Within DFT-PBEsol, antifluorite Rb₂S [Fm3̄m] (under 2 GPa) is found to have an isotropic Poisson ratio (VRH) of 0.360, a longitudinal sound speed in the polycrystalline material of 3.357 km s⁻¹, a transverse sound velocity vt of the polycrystalline aggregate of 1.571 km s⁻¹ and a ΘD (elastic) of 162.0 K.
CdAs4 [P21/c] was studied in DFT (r2SCAN), where its D_calc equals 5.57 g/cm^3, its crystal binding energy relative to isolated atoms equals 2.59 eV/atom and its DOS at the Fermi level equals 0.009 per eV per atom.
Within hybrid DFT (HSE06), cesium mercury platinum selenide (Cs₂HgPt₂Se₄) [Fmmm] is found to have a theoretical lowest direct bandgap of 1.63 eV.
InOBr [Pmmn] was studied in r2SCAN+rVV10, where its highest hole effective mass in any crystal direction equals 5.11 m_0, its energy separation to the next band at the valence band maximum equals 0.13 eV, its smallest vertical gap to the next band up among states near the conduction band edge equals 2.47 eV, its smallest separation ΔE_min to the next band for near-edge hole states equals 0.00 eV and its mean in-plane effective mass of electrons me* equals 0.28 m_0.
intermetallic HfMnIr₂ [Fm3̄m] (double counting: fixed, kelvin: 600) was studied in PBEsol+DMFT at 600 K with a fixed double counting, paramagnetic, where its PM-state E_gap (DMFT) equals 0.0 eV, its DMFT long-time local moment along one axis in the paramagnetic state, maximum over sites equals 4.0 Bohr magnetons and its highest DMFT-calculated instantaneous local moment along the quantization axis equals 4.11 Bohr magnetons.
LiBiS2 [I41/amd] was studied in r2SCAN+rVV10, where its D_calc equals 5.46 g/cm^3, its energy relative to the most stable decomposition products equals 13 meV atom⁻¹ and its crystal binding energy relative to isolated atoms equals 3.43 eV/atom.
Within DFT (r2SCAN), intermetallic Mg₇Mn [Im3̄m] is found to have a D_calc of 2.20 g/cm^3, a crystal binding energy relative to isolated atoms of 1.84 eV/atom and a DOS at the Fermi level of 0.406 per eV per atom.
NaTlO2 [R-3m] was studied in hybrid DFT (HSE06), where its magnetic moment equals 0.00 μB/atom.
LiGaSi₂N₄ [Pmn2₁] (wavelength: 1064) was studied in crystal optics for second-harmonic generation (r2SCAN+rVV10's bands, shifted to HSE06's gap), where its birefringence at a wavelength of 1064 nm equals 0.031 and its minimum phase-matchable second-harmonic wavelength λSH equals 559 nm.
Within DFT-PBE, Ni2AlSi [Fm-3m] is found to have a volume per atom of 11.5 Å³ per atom.
Within hybrid DFT (HSE06), AsOBr [C2] is found to have a theoretical lowest direct bandgap of 3.67 eV.
lutetium silver oxide (Lu₄Ag₄O₉) [Pm] was studied in DFT (r2SCAN), where its volume per atom equals 14.7 Å³ per atom.
Within r2SCAN+D4, La₄GeTeS₂Br₂ [R3m] is found to have a formation energy of -2.04 eV/atom.
Ba(ClO₂)₂ [Imm2] was studied in G₀W₀@r2SCAN, where its lowest direct r2SCAN+G0W0 bandgap equals 5.11 eV and its direct QP gap minus fundamental QP gap (G_0W_0 from r2SCAN) equals 0.00 eV.
Within hybrid DFT (HSE06), platinum tin selenide (PtSnSe) [Pca2₁] is found to have a volume per atom of 20.7 Å³ per atom.
potassium nickel antimonide (K₂NiSb₂) [Cmcm] was studied in DFT (r2SCAN), where its volume per atom equals 31.2 Å³ per atom.
Cs₂KSbCl₆ [Fm3̄m] was studied in DFT (r2SCAN), where its ion-clamped dielectric constant (r²SCAN) equals 2.87.
Within r2SCAN+rVV10, neodymium antimonide (Nd₂Sb) [I4/mmm] is found to have a D_calc of 7.46 g/cm^3 and an energy relative to the most stable decomposition products of -3 meV atom⁻¹.
Within DFT-PBE, a (001) slab of cesium yttrium ruthenium arsenide (CsYRu₄As₄) [P4/mmm] (another termination) is found to have a surface energy of 0.42 J m⁻².
Within SevenNet-0+D3(BJ) (machine-learned potential), a sheet of γ-InSe [R3m] (3 layers) is found to have a cleavage energy Ecl of 0.29 J m⁻².
MgZnO2 [P-4m2] (+1% biaxial strain in the (100) plane) was studied in rigid-ion Morse (force field), where its strain energy equals 1.528 meV atom⁻¹ and its average in-plane stress (σxx + σyy)/2 (tensile > 0) equals 2.077 GPa.
Within DFT (r2SCAN), MgZnNBr [Pmma] is found to have a magnetic moment of 0.00 μB/atom.
Re2O(PO4)2F [C2] was studied in DFT (r2SCAN), where its D_calc equals 5.82 g/cm^3 and its crystal binding energy relative to isolated atoms equals 5.47 eV/atom.
Within PET-OMAD-S (machine-learned potential), intermetallic CuAl₃ [Pm3̄m] is found to have a softest optical mode frequency at q = 0 (negative if unstable) of 100.4 cm-1.